Calculated properties

compound, space group, system, functional, remark, result
Na2MgSnSe4, I-4, -, DFT-r2SCAN, -, electron effective mass 0.31 m_e
Na4DyPu3S8, R-3m, -, DFT-r2SCAN, -, electron mass (in the ab plane) 5.8 m_e
BaB2Se4, Cc, -, r2SCAN+rVV10 and r2SCAN, -, strongest infrared line 773 cm-1; strongest infrared line's intensity 353 km/mol; total infrared intensity 1801 km/mol; highest polar longitudinal frequency 792 cm-1
Ca2SiSe4, Pnma, Si vacancy, r2SCAN+rVV10 with HSE06 band edges, further charges may be stable, transition level above valence band (+2/+1) 1.07 eV; transition level below conduction band (+2/+1) 2.38 eV; transition level above valence band (+1/0) 1.18 eV; transition level below conduction band (+1/0) 2.27 eV; transition level above valence band (0/-2) 2.04 eV; transition level below conduction band (0/-2) 1.42 eV
SrLaCuGe3, Fmmm, -, DFT-r2SCAN, -, elastic constant (C44) 44.1 GPa; elastic constant (C55) 53.6 GPa; elastic constant (C66) 47.7 GPa
AgBi2CuO2Se2, P-4m2, -, DFT-r2SCAN, -, largest electrons' part of the Pockels coefficient 0.45 pm/V
Al4GeS7, Pmn21, -, DFT-r2SCAN, -, distance to the next valence band 0.00 eV
ScSe2, C2/m, -, DFT-r2SCAN, -, lattice constant a 14.26 Å; lattice constant b 3.896 Å; lattice constant c 5.373 Å; density 4.580 g/cm³; mean distance to the nearest neighbour 2.583 Å; β of the conventional cell 99.56 °